{"formula": "Tutton salt Tl2Cu(SO4)2·6H2O", "xc": "r²SCAN shifted to the HSE06 gap", "refractive index (589 nm, 46° from c)": 1.59, "index of refraction along b at a wavelength of 589 nm": 1.59, "refractive index at 589 nm in a direction 30° from the a axis": 1.60, "experimental value": "refractive index = 1.5996 (Tutton's salt, at 589 nm, least principal value)"}
{"formula": "HgCdAsBr", "sg": "Pmma, no. 51", "xc": "r²SCAN+rVV10", "energy above the convex hull [meV/atom]": 27, "E_coh [eV per atom]": 2.07, "mass per unit volume [g/cm^3]": 6.38, "ΔE_f with SOC [eV per atom]": -0.422}
{"formula": "Li2YO6I", "sg": "R-3, no. 148", "case": "at 8 GPa", "xc": "r2SCAN meta-GGA", "minimum optical phonon frequency ω_min at the Γ point (imaginary modes negative) [cm⁻¹]": 168.5, "orientationally averaged electronic relative permittivity ε_r,∞": 3.410, "n_∞ (orientational average)": 1.847, "birefringence (n_e − n_o)": 0.026}
{"formula": "orthorhombic MoO3 (100) covered by hexagonal Yb3Si5 (10-10)", "xc": "r²SCAN+rVV10", "shortest interfacial contact distance [Å]": 1.64, "potential step due to the interface dipole [eV]": -3.06}
{"formula": "Sb5O7I", "sg": "P-62c", "xc": "r²SCAN+rVV10", "nearest-neighbour bond length d(Sb–O) [Å]": 1.96, "nearest-neighbour bond length d(O–I) [Å]": 3.69}
{"formula": "LaCu5", "sg": "F-43m, no. 216", "xc": "DFT (PBEsol)", "formation energy per atom [eV per atom]": -0.09, "experimental value": "LaCu5 (P6/mmm): formation enthalpy = -75.7 kJ/mol (298 K)"}
{"formula": "Pb5Zr3Ti2O15", "sg": "Cmm2", "case": "holes", "xc": "r²SCAN + spin-orbit coupling", "Seebeck coefficient at room temperature and a carrier concentration of 1e+18 cm⁻³ [μV/K]": 496, "Seebeck coefficient at room temperature and a carrier concentration of 1e+19 cm⁻³ [μV/K]": 299, "Seebeck coefficient at room temperature and a carrier concentration of 1e+20 cm⁻³ [μV/K]": 120, "Seebeck coefficient at room temperature and a carrier concentration of 1e+21 cm⁻³ [μV/K]": 26}
{"formula": "MgHfN2", "sg": "I4_1/amd, no. 141", "xc": "r2SCAN meta-GGA", "in-plane (ab) electron effective mass [m_e]": 0.20, "electron m* (∥ c) [m_e]": 1.4}
{"formula": "LuHfNi2Ga4", "sg": "Amm2", "xc": "PBEsol+DMFT", "max. long-lived d moment (PM state) [μ_B]": 0.014, "maximum equal-time d-shell moment [μ_B]": 1.011, "quasiparticle mass enhancement 1/Z": 1.077}
{"formula": "Fm-3m Na2Se(111) on Fm-3m PbS(111)", "xc": "r²SCAN+rVV10 with HSE06 band edges", "valence band lineup (Na2Se measured from PbS) [eV]": -1.26}
{"formula": "CaCu2AlS4", "sg": "I-42m, no. 121", "xc": "r2SCAN meta-GGA", "Ca 3d projected DOS at the Fermi level (states/eV per Ca atom)": 0.032, "Cu 3d projected DOS at the Fermi level (states/eV per Cu atom)": 0.55, "Al 3p projected DOS at the Fermi level (states/eV per Al atom)": 0.033, "S 3p projected DOS at the Fermi level (states/eV per S atom)": 0.32}
{"formula": "ordered In1.5Ga0.5O3", "sg": "Ia-3, no. 206", "case": "In(3d5/2) photoemission peak", "xc": "HSE06 hybrid DFT", "binding energy relative to the valence band maximum [eV]": 439.25}
{"formula": "Hf3Zr3TiN8", "sg": "R-3m, no. 166", "xc": "r2SCAN meta-GGA", "energy width ΔE of the hyperbolic window [eV]": 0.00, "mean ε2 over 800–2500 nm (interband only, no Drude term)": 11}
{"formula": "PoBr", "sg": "C2/m", "xc": "r²SCAN+rVV10", "electron effective mass along the b axis [m_e]": 0.12, "m_e*[100] [m_e]": 0.29, "electron effective mass perpendicular to the ab plane [m_e]": 5.6}
{"formula": "TlCuThSe3", "sg": "Cmcm, no. 63", "case": "Tl-on-Cu antisite defect (Tl_Cu), in the growth that favours it most", "xc": "r²SCAN+rVV10 with HSE06 band edges", "remark": "further charges may be stable", "formation energy (E_F = E_g/2) [eV]": 1.73}
{"formula": "RbGeBr3", "sg": "Pna2_1, no. 33", "xc": "G0W0 from r²SCAN", "calculated direct–fundamental quasiparticle gap difference (G₀W₀, electron–hole interaction neglected) [eV]": 0.00}
{"formula": "In2UBr2Cl4", "sg": "C2/m, no. 12", "xc": "r²SCAN+U", "modulus of the bromine nuclear quadrupole coupling e²Qq/h [MHz]": 90.8, "highest pure quadrupole resonance frequency of bromine [MHz]": 48.6, "EFG V_zz (Cl) [×10²¹ V/m²]": -2.90, "quadrupole asymmetry parameter for chlorine": 0.47, "modulus of the chlorine nuclear quadrupole coupling e²Qq/h [MHz]": 5.73, "highest pure quadrupole resonance frequency of chlorine [MHz]": 2.97}
{"formula": "BaGe2F6", "sg": "C2/c", "xc": "HSE06 hybrid DFT", "optical permittivity ε_opt": 2.46, "refractive index": 1.57, "birefringence": 0.033, "optical reflectivity at photon energies below E_g": 0.049, "electronic dipole polarizability [Å³ per formula unit]": 12.5}
{"formula": "TlCuCoCl6", "sg": "P1, no. 1", "xc": "r²SCAN+U+rVV10", "conduction-band effective mass at 10° from [01−1] [m_e]": 4.5, "conduction-band effective mass at 11° from [1−1−1] [m_e]": 8.1, "effective mass of electrons at an angle of 6° to the crystallographic a axis [m_e]": 12}
{"formula": "Pnma K2SO4(100) on P-3m1 Ba5Nb4O15(0001)", "xc": "r²SCAN+rVV10 with HSE06 band edges", "valence band lineup (K2SO4 measured from Ba5Nb4O15) [eV]": -0.669, "conduction band lineup (K2SO4 measured from Ba5Nb4O15) [eV]": 2.81}
{"formula": "Ba2PbTiO6", "sg": "Pc, no. 7", "xc": "r2SCAN meta-GGA", "remark": "no self-trapped carrier was found", "self-trapping energy of the electron polaron [eV]": 0.00}
{"formula": "Y3Cu4Zn4", "sg": "Immm, no. 71", "xc": "r2SCAN meta-GGA", "formation energy per atom [eV per atom]": -0.30}
{"formula": "double perovskite Sr2InTaO6", "case": "(010)-oriented surface, O termination above O and SrO", "xc": "r2SCAN meta-GGA", "occupied surface-state energy relative to the VBM [eV]": 0.94, "unoccupied surface-state position below the conduction band edge [eV]": 0.82, "azimuthally averaged tensile surface stress [N/m]": 0.7}
{"formula": "tetragonal NdSF (001) contacted by hexagonal Sc5Si3 (10-10)", "xc": "r²SCAN+rVV10 with HSE06 band edges", "remark": "this method failed a lab check: a barrier's change between two metals on one substrate; 4f levels left out", "electron injection barrier [eV]": -0.37, "hole injection barrier [eV]": 2.43}
{"formula": "RbAgSe", "sg": "P4/nmm", "case": "on the lattice of RbNaSe", "xc": "CAM-B3LYP", "calculated VBM–CBM gap [eV]": 3.86}
{"formula": "CdTe", "sg": "P6_422, no. 181", "case": "electrons as charge carriers", "xc": "r²SCAN + spin-orbit coupling", "remark": "The undoped crystal's own electrons and holes change the coefficient by 10 μV/K or more up to 10¹⁸ per cm³ at 900 K, and the second set's often at heavier doping and lower temperature too. Those values hang on the gap, and on giving electrons and holes the same relaxation time. r2SCAN usually makes a gap too narrow. HSE06 gives these bands a gap of 0.81 eV", "Seebeck coefficient at 900 K and a carrier concentration of 1e+18 cm⁻³ [μV/K]": -272, "Seebeck coefficient at 900 K and a carrier concentration of 1e+19 cm⁻³ [μV/K]": -142}
{"formula": "MgCdAt4", "sg": "I-4", "case": "3 + 3 superlattice", "xc": "r2SCAN meta-GGA", "formation energy per atom [eV per atom]": -1.03}
{"formula": "IrRh", "sg": "P-6m2", "xc": "optB88-vdW", "cell volume per atom [Å3/atom]": 14.4}
{"formula": "ordered Hg0.75Cd0.25S", "sg": "Pmn2_1, no. 31", "case": "vacant S site (Va_S), site 2a at 0 0.83 0.13", "xc": "HSE06 hybrid DFT", "remark": "further charges may be stable", "(+2/+1) CTL above the VBM [eV]": 0.87, "(+2/+1) CTL below the CBM [eV]": 0.02, "(+1/0) CTL above the VBM [eV]": 0.89, "donor ionization energy (+1/0) [eV]": 0.00}
{"formula": "CeCo9Si4", "sg": "I4/mcm", "xc": "r2SCAN meta-GGA", "incompressibility [GPa]": 194}
{"formula": "Pt2Bi3Te", "sg": "P2_1, no. 4", "xc": "r²SCAN+rVV10", "cell volume per atom [Å3/atom]": 25.2}
{"formula": "MgSc2ZrO6", "sg": "R3, no. 146", "xc": "G0W0+BSE", "binding energy E_bind of the lowest momentum-direct exciton [eV]": 0.951, "lowest optically allowed excitonic transition energy [eV]": 6.210, "refractive index n at 589 nm with electron-hole interaction": 2.036}